First-principles data

At the DFT-LDA level, Mg4SSe2Te (P-4m2) shows a unit cell volume of 207.5 Å³ and a number of atoms in the cell of 8.